First-principles data

We ran r²SCAN on intermetallic IrGaAl in Pnma and found that its R(450 nm) is 42 %, its R(550 nm) is 44 %, its R(633 nm) is 42 % and its R(650 nm) is 41 %.

When SrAg₂Se₂ (strontium silver selenide) in P3̄m1 is calculated with r2SCAN+rVV10, the electric field gradient Vzz at Ag is -0.39 ×10²¹ V/m², the asymmetry parameter of the electric field gradient at Ag is 0.00, the electric field gradient Vzz at Sr is 0.50 ×10²¹ V/m², the asymmetry parameter of the electric field gradient at Sr is 0.00, the magnitude of e²qQ/h at the Sr site is 3.72 MHz and the frequency of the uppermost Sr NQR line is 0.620 MHz.

When Zn₂AlNS₂ in Cmc2₁ is calculated with r²SCAN, the cell volume per atom is 16.1 A^3/atom.

We ran r2SCAN+U on Ca2ZrMoO6 in P-1 and found that its net magnetization is 0.00 μB per atom.

We ran r²SCAN on CaRuGa4 in Pmma and found that its resistivity–mean free path product along the worst axis is 39.7 ×10⁻¹⁶ Ω m².

When a tetragonal In (110)/orthorhombic HfGe₂ (010) stack, lattice match 2 is calculated with r2SCAN+rVV10, the separation work is 1.68 J m-2, the smallest cross-interface atomic separation is 2.81 Å and the ΔΦ (In relative to HfGe₂) is 0.197 eV.

We ran r²SCAN on intermetallic Ni₄Zn₃ in R3̄ and found that its average QTAIM atomic volume of Ni is 11.7 Å^3 and its average QTAIM atomic volume of Zn is 10.9 Å^3.

When glassy Zn₀.₆₉Hf₀.₂₆Si₀.₀₅O₁.₃₁ is calculated with r2SCAN with HSE06's shift (remark: a learned potential made the glass), the n(633 nm) is 1.978.

When double perovskite Sr₂ErMoO₆ is calculated with r2SCAN+U, the average Bader charge of Sr is 1.62 e, the average Bader charge of Er is 2.15 e, the average Bader charge of Mo is 2.67 e and the average Bader charge of O is -1.34 e.

We ran r2SCAN+rVV10 on terbium diantimonide in Cmce and found that its L* is 72, its a* is 3, its colour coordinate b* is 2 and its chroma C* is 4.

We ran HISS on the silicon(0 0 1) surface in P2₁/m (H-terminated 15.7 Å slab) and found that its conduction band minimum below the vacuum level is 3.56 eV.

We ran r²SCAN on the 99Ru Mössbauer spectrum of AcRuSiH in P4/nmm and found that its δIS (Ru, rel. to Ru metal) is -0.31 mm/s, its e²qQ for Ru is 0.66 mm/s, its electric field gradient Vzz at Ru is 8.58 ×10²¹ V/m² and its asymmetry parameter of the electric field gradient at Ru is 0.00.